First-principles data

compound  space group  case  method  near-Fermi-level density of states (DOS, window half-width ≈ 0.4 eV) [states/eV per atom]  spin polarisation of the electronic states near the Fermi level [%]  largest local magnetic moment (spin contribution) [Bohr magnetons]
Ti2Mo2S7Te  P3m1  neutral Te-on-S antisite (site 6 of 7), 36-atom cell  r²SCAN+D3(BJ)-ATM  0.302  24.65  0.553